Simulation summary

Calculations on caesium silver antimony chloride double perovskite with r2SCAN+rVV10 yield a formation enthalpy of -1.59 eV per atom. With r2SCAN meta-GGA, we obtain for ZnCdO2 in P4/mmm, no. 123 ([001] axis strained uniaxially by +3.6%) a minimum optical phonon frequency ω_min at the Γ point (imaginary modes negative) of -177.9 1/cm. Calculations on the (111) surface of TiMnIrGe in F-43m (ending in Ti over Ir, from the bulk band edges) with r2SCAN meta-GGA yield a surface IP of 3.32 eV. With r2SCAN meta-GGA, we obtain for SbPS in P1, no. 1 (remark: signs depend on the cell's orientation) a d33 coefficient for second-harmonic generation of -59.3 pm/V, a d11 coefficient for second-harmonic generation of 32.3 pm/V, a d12 coefficient for second-harmonic generation of -27.2 pm/V, a d31 coefficient for second-harmonic generation of 22.5 pm/V, a d32 coefficient for second-harmonic generation of -15.7 pm/V and a d14 coefficient for second-harmonic generation of -14.2 pm/V. Calculations on WFe2Ni in I-4m2 with r2SCAN meta-GGA yield an avg. Im ε_inter for λ from 800 to 2500 nm of 35. Calculations on melt-quenched amorphous Zn0.58In0.18W0.13Zr0.11O1.46 with r2SCAN with HSE06's shift (remark: a learned potential made the glass) yield a refractive index (633 nm) of 2.085. Calculations on TiPtSi in Pnma, no. 62 with r2SCAN meta-GGA yield a compressive thermal stress along a per unit temperature rise in a fixed cell at 300 K of 4.6 MPa/K, a ∂P_b/∂T at constant strain at 300 K of 5.2 MPa/K and a thermal pressure slope ∂P_th/∂T along c at 300 K of 5.2 MPa/K. Calculations on Ca2Rh2Zn3Ga in Cm, no. 8 with r2SCAN meta-GGA yield a volume per atom of 18.7 Å3/atom. Calculations on chlorine substituting for oxygen (ClO) in Mg6SnO8 in Fm-3m, no. 225 (Wyckoff site 24e at 0.24, 0, 0, growth conditions giving the lowest defect formation energy) with r2SCAN with HSE06 band edges (remark: further charges may be stable; The perfect crystal gains by a distortion that a defect or a carrier set off in another calculation, so it is probably unstable at 0 K, and these numbers are for the undistorted form) yield a formation energy with the Fermi level at midgap of 1.56 eV. With r2SCAN meta-GGA, we obtain for Li3AuTl2 in P3m1, no. 156 a ρ of 9.03 g/cc, a decomposition energy (negative if stable) of 65 meV per atom, a cohesive energy of 2.34 eV per atom and a DOS at the Fermi level of 0.29 per eV per atom. With r2SCAN+rVV10, we obtain for C6HN2OS4 in Fdd2, no. 43 a formation enthalpy of 0.13 eV per atom. With r2SCAN meta-GGA, we obtain for Ag15AuIn4 in P4/mmm a formation enthalpy of -0.04 eV per atom. With r2SCAN+rVV10, we obtain for Ca(111) on Y-ended YB2(0001) (aluminium diboride structure) a work of separation W_sep of 1.51 J m-2 and a wetting angle of 0 deg. With r2SCAN+rVV10, we obtain for AgGaIBr3 in P1 an incompressibility of 13 GPa. Calculations on fluorine substituting for oxygen (FO) in BaCu2O2 in I41/amd, no. 141 with r2SCAN with HSE06 band edges yield an emission FWHM at 300 K for hole capture in charge state 0 of 0.46 eV. Calculations on beryllium substituting for aluminum (BeAl) in melt-quenched amorphous O0.625Al0.25Hf0.125 (site-averaged) with HSE06 hybrid DFT (remark: this method missed its lab check; a learned potential made the glass) yield a vertical transition level (0 → -1) relative to the valence band maximum of 2.88 eV and a vertical charge transition level below the CBM, charge 0 to -1 of 2.85 eV.